Simulation summary

Fe2P (space group I4/mcm) / WC (remark: doubtful: it includes the strain energy of another functional's geometry) / formation energy: -0.32 eV per atom [experiment: Fe2P (P-62m): formation enthalpy = -39 kcal/mol, or -0.564 eV/atom (298 K)]
Mg2RhAl3 (space group P6_3/mmc) / PET-OMat-S (machine-learned potential) / lowest optical phonon at the zone centre (negative if imaginary): 61.81 cm⁻¹
GeIrO4 (space group Cmmm) / r2SCAN meta-GGA / calculated band gap with spin-orbit coupling: 0.00 eV
La3AlO (space group Pm-3m) / PET-OMAD-S (machine-learned potential) / volume: 25.1 Å³ per atom
CsRb5Bi2 (space group P3m1) / r²SCAN+rVV10 / bulk over shear modulus: 2.04 / longitudinal sound speed: 2.11 km/s / transverse sound speed: 1.15 km/s / mean sound speed: 1.28 km/s / Debye temperature: 103 K / minimum lattice thermal conductivity: 0.18 W/(m K)
PdPt5Zn2 (space group Pbam) / r2SCAN meta-GGA / interband ε2 (3 eV): 13 / interband ε2 (5 eV): 4.8
Hf2As (space group Pnma) / r2SCAN meta-GGA / mean interband ε2 from 800 to 2500 nm: 28
CrAu3 (space group Pm-3m) / DFT (PBEsol) / lowest optical phonon at the zone centre (negative if imaginary): 86.84 cm⁻¹